Simulation summary

At the BLYP level, BaMg3La2 (space group P4/mmm) shows a volume of the conventional unit cell of 212.5 Å³ and a number of atoms in the cell of 6. According to r²SCAN, cubic niobium carbide has a volume of the conventional unit cell of 90.01 Å³ and a number of atoms in the cell of 8. At the r2SCAN+rVV10 level, NaLiBeO₂ (space group Pbcm) shows a volume of the conventional unit cell (Z = 4) of 175.2 Å³ and a volume per atom of 8.760 Å³. According to GGA-PBEsol, zinc blende magnesium selenide has a volume of the conventional unit cell (8 atoms) of 209.2 Å³. At the GGA-PBEsol level, La₃Pt₆CuAu₂ (space group C2/m) shows a volume of the conventional unit cell of 444.8 Å³ and a number of atoms in the cell of 24. According to GFN1-xTB (tight binding), SiSn (space group Pm-3m) has a volume of the conventional unit cell (2 atoms) of 34.40 Å³. At the HSE level, Ba₃Ir₂O₉ (space group P6₃/mmc) shows a volume of the conventional unit cell (28 atoms) of 410.2 Å³. According to r2SCANh, γ-magnesium orthogermanate has a volume of the conventional unit cell (56 atoms) of 556.1 Å³ and a volume per atom of 9.930 Å³.